First-principles data

4H polytype of SiC containing 10^20.26 Al dopant atoms/cm³ after 2100 °C growth in a 10^−1 bar hydrogen ambient with anion share 0.5 followed by annealing at 1200 °C
functional: VASP (PBEsol)
remark: hydrogen from H2 or its compound with the anion, whichever gives it the lower chemical potential; in holes, at the solubility limit
log₁₀(doping limit/cm⁻³): 20.54

GaAs, doped with 10^18.3 cm⁻³ Zn, grown at 800 °C with anion share 0.9 and 10^−1.5 bar of hydrogen, annealed at 625 °C
functional: VASP (PBEsol)
remark: in holes, at the solubility limit
log₁₀(doping limit/cm⁻³): 20.73

Li-doped ZnTe (10^19 cm⁻³) grown at 550 °C with an anion share of 1
functional: VASP (PBEsol)
remark: in holes, at the solubility limit
log₁₀(doping limit/cm⁻³): 19.94

BP grown in a hydrogen ambient (10^0 bar, 825 °C, anion share 0) with Si at a doping level of 10^16.7 cm⁻³ and given a post-growth anneal at 600 °C
functional: our DFT code (r2SCAN)
remark: in holes, at the solubility limit
log₁₀(doping limit/cm⁻³): 18.56

diamond (C), doped with 10^20.05 cm⁻³ B and 10^18 cm⁻³ N, grown at 1700 °C with 10^−1 bar of hydrogen, annealed at 600 °C
functional: our DFT code (r2SCAN)
remark: hydrogen from H2 or its compound with the anion, whichever gives it the lower chemical potential; in holes, at the solubility limit; an upper limit
log₁₀(doping limit/cm⁻³): 0.0000

4H-SiC sample with 10^18.6 gallium impurity atoms per cubic centimeter, grown at an anion share of 1 and a temperature of 1600 °C
functional: VASP (PBEsol with hybrid band edges)
remark: in holes, at the solubility limit
log₁₀(doping limit/cm⁻³): 15.26

WS2 grown in a hydrogen ambient (10^−3.5 bar, 800 °C, anion share 0.7) with Ta at a doping level of 10^19.25 cm⁻³ and given a post-growth anneal at 425 °C
functional: our DFT code (r2SCAN)
remark: hydrogen from H2 or its compound with the anion, whichever gives it the lower chemical potential; in holes, at the solubility limit
log₁₀(doping limit/cm⁻³): 20.61

Nb-doped MoSe2 (10^20 cm⁻³) grown at 1100 °C with an anion share of 0.9
functional: VASP (PBEsol with hybrid band edges)
remark: in holes, at the solubility limit
log₁₀(doping limit/cm⁻³): 20.58